crystal  symmetry  system  functional  remark  result
SmRu$_{2}$B$_{2}$(111) surface  Fddd  -  DFT-r2SCAN  -  γ$_{surf}$ 1.85 J/m2
wurtzite-stannite Cu$_{2}$HgSiS$_{4}$  -  -  DFT-r2SCAN  -  low-frequency dielectric constant 12.5
ScNiP$_{2}$  P4/nmm  -  DFT-r2SCAN  -  magnitude of C$_{Q}$(Ni) 13.5 MHz; highest Ni NQR frequency 6.73 MHz
NpOCl  R$\bar{3}$m  -  r²SCAN+rVV10  -  absolute value of the spin moment μ$_{S}$ at the Np site (SOC included) 3.16 μ_B
AgVAsO$_{6}$  C2/c  -  DFT-r2SCAN  -  As-site V$_{zz}$ 1.18 ×10²¹ V/m²; As-site field-gradient asymmetry parameter 0.00; magnitude of C$_{Q}$(As) 8.90 MHz; highest As NQR frequency 4.45 MHz
Ba$_{2}$Cu$_{3}$VS$_{6}$(001) surface  C2/c  Cu termination above S, from the bulk band edges  DFT-r2SCAN  -  surface ionization potential 4.46 eV
RuTa$_{3}$Se$_{8}$  Imm2  -  r²SCAN+rVV10  -  4d-projected local density of states at the Fermi level per eV per ruthenium atom 0.61; 5d-projected local density of states at the Fermi level per eV per tantalum atom 0.62; 4p-projected local density of states at the Fermi level per eV per selenium atom 0.12
Cu7Ag  Pmmm  -  DFT-r2SCAN  metallic, and in good metals electrons carry most of the heat  electronic thermal conductivity from the Wiedemann–Franz law at room temperature 350 W m-1 K-1; bulk/shear modulus ratio 3.27; longitudinal speed of sound 4.75 km/s; S-wave velocity V$_{S}$ 2.21 km/s; mean sound velocity v$_{m}$ 2.49 km/s; Debye characteristic temperature 322 K; lower limit of lattice thermal conductivity 0.96 W m-1 K-1
Zr$_{2}$Pd$_{2}$In  P4/mbm  -  DFT-r2SCAN  -  4d-projected local density of states at the Fermi level per eV per zirconium atom 0.79; 4d-projected local density of states at the Fermi level per eV per palladium atom 0.14; 5s-projected local density of states at the Fermi level per eV per indium atom 0.021; 5p-projected local density of states at the Fermi level per eV per indium atom 0.35
RbBiCdSe$_{3}$  P2$_{1}$/m  -  r²SCAN+rVV10  -  E$_{hull}$ 21 meV atom⁻¹; cohesive energy E$_{c}$ 2.97 eV per atom; D$_{calc}$ 5.57 g/cc; formation energy per atom including spin-orbit coupling -0.784 eV per atom
AgGaSeS  I2$_{1}$2$_{1}$2$_{1}$  vacancy on the Se sublattice (VSe)  r²SCAN with HSE06 band edges  -  zero-phonon transition energy for hole capture by the q = -1 defect 1.44 eV; relaxation energy for hole capture in charge state -1 0.25 eV; average phonon energy for hole capture in charge state -1 25 meV; crossing-point barrier for nonradiative multiphonon hole capture by the center in charge state -1 1.45 eV; PL band maximum ħω_max for radiative capture of a VBM hole in charge state -1 1.20 eV; PL FWHM (300 K, hole capture, initial charge -1) 0.28 eV
platinum ditelluride/PtSTe heterobilayer  -  -  r²SCAN+rVV10  -  interface binding energy 14.8 meV/Å^2; interlayer distance 3.77 Å; interlayer dipole step 0.118 eV
Hf$_{2}$MnAu  P4/mmm  -  DFT-r2SCAN  -  largest sphere-integrated spin magnetisation 3.23 μ_B
Sr$_{3}$InRhO$_{6}$  R$\bar{3}$c  hole transport  r²SCAN + spin-orbit coupling  -  S (300 K, doping 1e+18 cm⁻³) 746 μV/K; S (300 K, doping 1e+19 cm⁻³) 548 μV/K; S (300 K, doping 1e+20 cm⁻³) 350 μV/K; S (300 K, doping 1e+21 cm⁻³) 154 μV/K
Ce$_{2}$Hf$_{2}$O$_{5}$Se$_{2}$  I4/mmm  -  DFT-r2SCAN  -  N$_{v}$ at room temperature 1.2e+20 per cm³; spacing between the uppermost valence band and the next one of like spin 0.01 eV; separation of the valence-band edges of the two spin channels 1.52 eV
Li$_{6}$ZnO$_{4}$  P4$_{2}$/nmc  -  DFT-r2SCAN  -  compression modulus 95 GPa